Computed values

PET-OMat-S (machine-learned potential) gives Na2Al2SeS3 in P1 an E$_f$ of -1.16 eV per atom.
HSE predicts that Ca$_{10}$Sr$_5$Li$_2$Si$_4$S$_{18}$ in R-3m, rhombohedral has a calculated smallest valence-to-conduction band separation at the same k-point of 1.46 eV and a calculated electronic band gap E$_g$ with SOC included of 1.44 eV.
r2SCAN+rVV10 gives CuCsBrCl in Cmcm, orthorhombic a principal component of the electric field gradient at the chlorine site of 11.4 ×10²¹ V/m², a (V$_{xx}$ − V$_{yy}$)/V$_{zz}$ at the Cl site of 0.14, a Cl quadrupolar coupling magnitude of 22.6 MHz and a highest Cl NQR frequency of 11.3 MHz.
r²SCAN predicts that pinchite (Hg$_5$O$_4$Cl$_2$) has an E$_f$ of -0.53 eV per atom.
r2SCAN+rVV10 gives ZrGe$_2$F$_8$ in C2/m, monoclinic (remark: has imaginary modes) a lowest phonon frequency ω$_{min}$ (imaginary shown as negative) of -68 cm-1, an ω$_{max}$ of 631 cm-1 and a highest LO phonon frequency at Γ of 631 cm-1.
r²SCAN gives Zn$_2$AuCu$_5$ in Pbam, orthorhombic a principal component of the electric field gradient at the zinc site of 0.88 ×10²¹ V/m², a (V$_{xx}$ − V$_{yy}$)/V$_{zz}$ at the Zn site of 0.61, a Zn quadrupolar coupling magnitude of 2.61 MHz and a highest Zn NQR frequency of 0.736 MHz.
r2SCAN with HSE06 band edges gives the point defect $\mathrm{V_{Al}}$ in CNAS (NbAl$_3$Ca$_3$Si$_2$O$_{14}$) (remark: further charges may be stable) a (3+/+) transition level above the valence band of 1.04 eV, a (3+/+) transition level below the conduction band of 4.55 eV, a (+/2-) transition level above the valence band of 2.00 eV, a (+/2-) transition level below the conduction band of 3.59 eV, a (2-/3-) triple acceptor level above the valence band of 2.14 eV and a (2-/3-) triple acceptor level below the conduction band of 3.45 eV.
r2SCAN with HSE06 band edges predicts that the point defect $\mathrm{Co_{Mg}}$ in Nb$_2$MgBa$_3$O$_9$ in P-3m1, trigonal (remark: further charges may be stable) has a (3+/2+) triple donor level above the valence band of 1.17 eV, a (3+/2+) triple donor level below the conduction band of 3.10 eV, a (2+/+) double donor level above the valence band of 1.30 eV, a (2+/+) double donor level below the conduction band of 2.97 eV, a (+/0) donor level above the valence band of 2.02 eV and a donor ionization energy (+/0) of 2.25 eV.